{"compound": "TeO2", "space_group": "P-1", "system": "(-111) surface, O-terminated, with O and TeO2 beneath, from the bulk band edges", "method": "r²SCAN+rVV10", "surface ionization energy [eV]": 6.0}
{"compound": "zircon (ZrSiO4)", "system": "(110) surface, terminated by 2 O, with ZrSi beneath, from the bulk band edges", "method": "HSE", "surface ionization energy [eV]": 9.2}
{"compound": "V4SnO12", "space_group": "C2", "system": "(001) surface, O-terminated, with a half-occupied layer of V and O beneath, from the bulk band edges", "method": "r²SCAN", "surface ionization energy [eV]": 9.0}
{"compound": "TlF3", "space_group": "Pnma", "system": "(100) surface, 8.8 Å film", "method": "HLE17", "surface ionization energy [eV]": 10.2}
{"compound": "CuMgAs", "space_group": "Pnma", "system": "(410) surface", "method": "r²SCAN", "surface ionization energy [eV]": 4.5}
{"compound": "Be8BaAs2P4", "space_group": "Immm", "system": "(107) surface", "method": "r²SCAN+rVV10", "surface ionization energy [eV]": 4.0}
{"compound": "C2H8Cl2CuN4", "space_group": "C2/c", "system": "(001) surface, ending in H (out of H3N) over half a plane of H, half a plane of C2H4, half a plane of H, CN, Cl, H2N (out of H3N) and HN, from the bulk band edges", "method": "HSE", "surface ionization energy [eV]": 6.5}
{"compound": "Be2LiNa2F7", "space_group": "P-421m", "system": "(100) surface, F-terminated, with BeF beneath, from the bulk band edges", "method": "HSE", "surface ionization energy [eV]": 10.0}
{"compound": "CoNa6Se4", "space_group": "P63mc", "system": "(10-10) surface, Na-terminated, with 2 Na beneath, from the bulk band edges", "method": "r²SCAN", "surface ionization energy [eV]": 3.5}
{"compound": "Au2PdF8", "space_group": "P21/c", "system": "(10-1) surface, F-terminated, with AuF2 (out of AuF3), F (out of AuF3) and Pd beneath, from the bulk band edges", "method": "r²SCAN", "surface ionization energy [eV]": 8.2}
{"compound": "Zn4OS3", "space_group": "P-43m", "system": "(100) surface, ending in half a plane of Zn over OS, from the bulk band edges", "method": "r²SCAN", "surface ionization energy [eV]": 5.6}
{"compound": "orthorhombic ZnSiN2", "system": "(110) surface", "method": "r²SCAN", "surface ionization energy [eV]": 5.0}
{"compound": "Bi2La4S9", "space_group": "Pnma", "system": "(100) surface, terminated by a half-occupied layer of S, with S, La, BiS, Bi, S, S, S, S, La, La, La, S, S, S, S, La, La, La, S, S, S, S, Bi, BiS, La, S, 2 S and S beneath, from the bulk band edges", "method": "HSE", "surface ionization energy [eV]": 6.1}
{"compound": "BaSr2Y6O12", "space_group": "P-6", "system": "(10-10) surface, ending in 2 O over BaY2, from the bulk band edges", "method": "HSE", "surface ionization energy [eV]": 6.9}
{"compound": "YAgS2", "space_group": "P-421m", "system": "(001) surface, 8.2 Å film", "method": "HISS", "surface ionization energy [eV]": 6.5}
{"compound": "HgSnSe2", "system": "2D slab", "method": "PBEsol+D3", "remark": "doubtful", "ionization energy [eV]": 4.8}
{"compound": "VCu3SeS3", "space_group": "R3m", "system": "(10-11) surface, terminated by a half-occupied layer of Cu, with 2 S beneath, from the bulk band edges", "method": "HSE", "surface ionization energy [eV]": 4.9}
{"compound": "C11H11NO5Zn", "space_group": "P-1", "system": "(-111) surface, terminated by 3 H, with OH3 beneath, from the bulk band edges", "method": "HSE", "surface ionization energy [eV]": 6.9}
{"compound": "LaCuS2", "space_group": "P21/c", "system": "(11-1) surface, ending in S over Cu, from the bulk band edges", "method": "r²SCAN", "surface ionization energy [eV]": 5.0}
{"compound": "BiScTeO6", "space_group": "P-31c", "system": "(10-10) surface, ending in Sc (out of ScTe) over 2 O, 2 O, Te (out of ScTe) and 2 O, from the bulk band edges", "method": "r²SCAN", "surface ionization energy [eV]": 5.7}
{"compound": "Cu2HfS3", "space_group": "C2/m", "system": "(110) surface, 3.6 Å film", "method": "SOGGA", "surface ionization energy [eV]": 5.4}
{"compound": "Ag3Cl2F", "space_group": "I4/mmm", "system": "(001) surface", "method": "r²SCAN", "surface ionization energy [eV]": 6.2}
{"compound": "ordered SrTe0.75Se0.25", "space_group": "P2/c", "system": "(010) surface, Sr2Te2-terminated, with Sr2TeSe beneath, from the bulk band edges", "method": "r²SCAN+rVV10", "surface ionization energy [eV]": 4.9}
{"compound": "double perovskite ScSr2SbO6", "space_group": "P21/c", "system": "(001) surface, Sr2O2-terminated, with 2 O beneath, from the bulk band edges", "method": "r²SCAN", "surface ionization energy [eV]": 4.4}